First-principles data

r2SCAN predicts that YSc2Pt2In3 (Amm2) has a unit-cell volume of 340.5 Å³ and a number of formula units Z of 2.
MACE-MPA-0 (machine-learned potential) predicts that Hf₃ZrSn₂C₂ (No. 156) has a unit-cell volume of 140.5 Å³ and a number of formula units Z of 1.
rev-vdW-DF2 gives Ge2W2S3Se5 (P3m1) a unit-cell volume of 247.1 Å³ and a number of atoms in the cell of 12.
PBEsol gives silver (No. 225) a unit-cell volume (4 atoms) of 66.47 Å³ and a volume per atom of 16.62 Å³.
PBE predicts that BaLa₂TiS₅ (No. 140) has a unit-cell volume of 875.9 Å³, a number of formula units Z of 4 and a volume per atom of 24.33 Å³.
r2SCAN gives ScHf₃C₄ (No. 221) a unit-cell volume (Z = 1) of 99.92 Å³.
MACE-MPA-0 (machine-learned potential) predicts that SrCr2O5 (P21/m) (remark: doubtful: it relaxed to a cell whose proportions differ from the given one's by over 8%) has a unit-cell volume of 224.6 Å³ and a number of atoms in the cell of 16.
PBEsol predicts that Ag₂Ge₄As₃P₃ (No. 1) has a unit-cell volume of 265.7 Å³ and a number of formula units Z of 1.
PBE+U gives Ba3FeV2O9 (P63/mmc) a unit-cell volume of 408.3 Å³, a number of atoms in the cell of 30 and a volume per atom of 13.61 Å³.
r2SCAN predicts that Ti₂MoAl (No. 51) has a unit-cell volume (Z = 2) of 128.7 Å³.
r²SCAN+U gives Ni2TiSi2O8 (P21) a unit-cell volume of 278.5 Å³, a number of atoms in the cell of 26 and a volume per atom of 10.71 Å³.
r²SCAN+D4 predicts that Ga₅P₃Sb₂ (No. 119) has a unit-cell volume of 462.9 Å³, a number of atoms in the cell of 20 and a volume per atom of 23.14 Å³.
r2SCAN predicts that Ta3Nb (Cmcm) has a unit-cell volume of 289.4 Å³ and a number of formula units Z of 4.
r2SCAN gives antiperovskite Mn₃SnN (No. 221) a unit-cell volume of 68.96 Å³, a number of atoms in the cell of 5 and a volume per atom of 13.79 Å³.
r²SCAN+rVV10 gives chalcopyrite AgInSe2 (I-42d) a unit-cell volume (16 atoms) of 441.6 Å³ and a volume per atom of 27.60 Å³.
PBE+D3 gives Li₂Sr₂Mg₂O₅ (No. 164) a unit-cell volume (11 atoms) of 131.4 Å³.
r²SCAN+rVV10 predicts that Li3MgBeAl7Sb4Te8 (P1) has a unit-cell volume of 699.1 Å³ and a number of formula units Z of 1.
r2SCAN gives RbNb(AsO₄)₂ (No. 12) a unit-cell volume (Z = 2) of 403.9 Å³.
r2SCAN gives Gd2S3 (Pnma) a unit-cell volume of 445.0 Å³, a number of atoms in the cell of 20 and a volume per atom of 22.25 Å³.
r2SCAN predicts that Ca₂La₂O₅ (No. 147) has a unit-cell volume (63 atoms) of 989.1 Å³.
r2SCAN predicts that magnesium orthosilicate (No. 70) has a unit-cell volume (Z = 8) of 580.5 Å³.
r2SCAN predicts that ThPu4H10 (I4/mmm) has a unit-cell volume (30 atoms) of 386.1 Å³.
CHGNet 0.3.0 (machine-learned potential) predicts that kappa-aluminum oxide has a unit-cell volume (40 atoms) of 371.2 Å³.
PET-OMAD-S (machine-learned potential) predicts that Sc₁₀SbAs₇Se₂ (No. 6) has a unit-cell volume of 405.7 Å³ and a number of atoms in the cell of 20.
PBEsol predicts that Hf₂VGe₂ (No. 127) has a unit-cell volume of 168.4 Å³ and a number of atoms in the cell of 10.
r²SCAN+rVV10 predicts that CsAgScCl₅ (No. 15) has a unit-cell volume of 917.8 Å³, a number of formula units Z of 4 and a volume per atom of 28.68 Å³.
PBEsol gives CuHfO₃ (No. 161) a unit-cell volume (hexagonal axes) of 336.3 Å³ and a number of formula units Z of 6.
SCAN+rVV10 predicts that Hf2WIn (P4/mmm) has a unit-cell volume of 77.65 Å³ and a number of formula units Z of 1.
r²SCAN+U predicts that ScWMoO6 (P-31c) has a unit-cell volume (Z = 2) of 209.7 Å³.
r2SCAN predicts that Hf₂NbNi₄Ge₄ (No. 71) has a unit-cell volume (Z = 2) of 317.7 Å³ and a volume per atom of 14.44 Å³.
r2SCAN gives Hf₄ZrN₅ (No. 87) a unit-cell volume of 232.0 Å³, a number of formula units Z of 2 and a volume per atom of 11.60 Å³.
PET-OMAD-S (machine-learned potential) gives CdPbSSe (No. 160) a unit-cell volume (hexagonal axes, Z = 3) of 286.1 Å³.